PBEsol run on Ag2SbAlTe4 (I-4) finished: lowest optical phonon frequency at Γ (imaginary shown as negative) = 22.25 1/cm
PET-MAD-S 1.6 (machine-learned potential) run on intermetallic AuCu3 (P4/nmm) finished: lowest optical phonon frequency at Γ (imaginary shown as negative) = 52.41 1/cm
PBEsol run on TlMgBiI6 (P312) finished: lowest optical phonon frequency at Γ (imaginary shown as negative) = 18.31 1/cm, direction-averaged optical dielectric constant = 5.686, orientationally averaged refractive index in the long-wavelength limit = 2.385
rVV10 run on Al4S2SeTe (R3m), 2 GPa finished: lowest optical phonon frequency at Γ (imaginary shown as negative) = 29.72 1/cm
r2SCAN run on HfAuZn2 (F-43m) finished: lowest optical phonon frequency at Γ (imaginary shown as negative) = 112.7 1/cm
HSE06 run on RuRhPtAl3 (Amm2) finished: lowest optical phonon frequency at Γ (imaginary shown as negative) = 113.2 1/cm
HSE06 run on EuLiSF (P4/nmm) finished: lowest optical phonon frequency at Γ (imaginary shown as negative) = 79.90 1/cm
PBEsol run on TiAlCo4 (F-43m) finished: lowest optical phonon frequency at Γ (imaginary shown as negative) = 66.29 1/cm